First-principles data

At the r²SCAN level, Pt2Sn3 on β-Ga2O3(-201) shows an interfacial energy σ of 1.23 J/m2. At the PET-OMAD-S (machine-learned potential) level, wurtzite beryllium oxide (P6₃mc, #186) shows a κ_l,avg (300 K) of 330.0 W/m·K, a κ_ph(300 K) perpendicular to the c axis of 330.3 W/m·K, a phonon thermal conductivity along the c-axis at 300 K of 329.3 W/m·K and an average κ_L at 300 K (isotopically pure) of 336.6 W/m·K. When BeO (P63mc) is measured, the thermal conductivity is 250 W/(m K) (substrate), the thermal conductivity is 370 W/(m K) (bromellite, in the basal plane) and the thermal conductivity is 250 W/(m K) (wurtzite, ceramic). According to r2SCAN+rVV10, lanthanum diselenide (LaSe₂) (I4/mmm, #139) has an avg. Bader charge (La) of 1.83 e and an avg. Bader charge (Se) of -0.92 e. According to r²SCAN, Rh₂MnIn (Fm3̄m, #225) has an average Bader volume of Rh of 17.9 Å³, an average Bader volume of Mn of 10.9 Å³ and an average Bader volume of In of 14.4 Å³. At the MACE-MPA-0 (machine-learned potential) level, MgLaCu₂ (R3̄m, #166) shows a cell volume per atom of 21 A^3/atom. At the LDA level, Cd₃SSeTe (Imm2, #44) shows a cell volume per atom of 28 A^3/atom. According to PBEsol, Be₃ZnS₂Se₂ (R3m, #160) (-4.5% (0001) biaxial strain) has a calculated bandgap of 0.8 eV. At the r²SCAN level, CaPtSn₃ (I4mm, #107) shows an ε′(633 nm) of 1.3 and an imaginary relative permittivity (2nk) at 633 nm of 25. At the r²SCAN level, TiPt₂Zn₂ (C2/m, #12) shows a mean imaginary dielectric constant ε₂ due to interband transitions at wavelengths of 800 to 2500 nm of 31. At the r2SCAN+rVV10 with HSE06 band edges level, the cubic BeS(110)/cubic BAs(110) interface shows a valence-band edge of BeS above that of BAs of -2.59 eV. According to r2SCAN and r2SCAN+rVV10, Cu2WTe4 (I-42m) (remark: signs depend on the cell's orientation) has a r41 (electronic contribution) of -5.07 pm/V and a r63 (electronic contribution) of -4.33 pm/V. At the r2SCAN+rVV10 level, Rb2(HTe)(SeH) (Pm) shows a density-of-states mass of conduction electrons of 0.55 m_0, an effective density of states in the conduction band at 300 K of 1e+19 cm^-3, an energy separation to the next conduction band of 0.23 eV, an effective mass of holes of 1.4 m_0, a density-of-states mass m_d* for holes of 2.0 m_0 and a VB effective density of states at 300 K of 7e+19 cm^-3. At the r2SCAN+SOC level, holes in alpha-P3N5 (C2/c) shows a Seebeck coefficient at 300 K and a carrier concentration of 1e+18 cm⁻³ of 499 μV K⁻¹, a Seebeck coefficient at 300 K and a carrier concentration of 1e+19 cm⁻³ of 303 μV K⁻¹ and a Seebeck coefficient at 300 K and a carrier concentration of 1e+20 cm⁻³ of 129 μV K⁻¹. At the r²SCAN level, Ba₂Sr₈In (C2/m, #12) shows a cohesion energy of 1.97 eV/atom and a density ρ of 3.11 g/cm³. At the HSE06 level, Li₃TmBi₂Se₆ (C2/m, #12) (remark: 4f levels left out) shows a calculated smallest valence-to-conduction band separation at the same k-point of 2.52 eV. At the r²SCAN level, Co3GeN (Cmcm) shows an elastic constant C44 of 116 GPa, an elastic constant C55 of 74.9 GPa and an elastic constant C66 of 74.5 GPa. According to r²SCAN, the 119Sn Mössbauer spectrum of Rh3Sn2Sb2 (P21/c) has an isomer shift at Sn nuclei (CaSnO₃ or SnO₂ standard) of 1.94 mm/s, a Sn quadrupole splitting of -1.54 mm/s, a tin electric field gradient (V_zz) of 18.0 ×10²¹ V/m² and a Sn quadrupolar asymmetry parameter η_Q of 0.46. At the r²SCAN level, Pb₃Sn₃SeS₅ (Cm, #8) (-1.5% (100) biaxial strain) shows a frequency of the lowest Γ-point optical mode (negative values denote imaginary frequencies) of 41.90 cm-1. According to r²SCAN, Y4N3S (P63/mmc) has a CIE 1976 lightness of 37, an a* value of 17, a b* (CIELAB color) of -20 and a CIE 1976 a,b chroma of 27. At the r2SCAN+U+rVV10 level, K₃MnCl₇ (P4/mbm, #127) shows a density-of-states mass of conduction electrons of 18 m_0, an effective density of states in the conduction band at 300 K of 1.9e+21 cm^-3, a ΔE to next CB (same spin) of 0.00 eV, an effective mass of holes of 6.8 m_0, a density-of-states mass m_d* for holes of 16 m_0 and a VB effective density of states at 300 K of 1.6e+21 cm^-3. At the r²SCAN level, Mg₄Pt₃Au (P4/mmm, #123) shows an unscreened free-carrier plasma energy ħω_p of 6.62 eV, a lowest principal unscreened plasma frequency of 6.12 eV, a lowest plasmon energy ħω_pl of 15.88 eV, a quasi-static Q_LSPR (−ε_1/ε_2) at 633 nm of 0.83, an α_s (opaque sample) of 25 % and a luminous transmittance of a 10 nm thick film of 27 %. At the r2SCAN+rVV10 with HSE06 band edges level, the tetragonal Rb₂HgO₂(101)/tetragonal SnO₂(100) interface, fit 3 shows a valence-band edge of Rb₂HgO₂ above that of SnO₂ of 2.49 eV and a conduction-band edge of Rb₂HgO₂ above that of SnO₂ of 3.03 eV. According to r²SCAN, CsK₅F₆ (C2/m, #12) has a ΔE(VB1–VB2) of 0.00 eV. At the r²SCAN level, Mg2ZnSb2 (P3m1) shows a mean Mg on-site force constant of 56 N/m, a mean Zn on-site force constant of 53 N/m and a mean Sb on-site force constant of 89 N/m.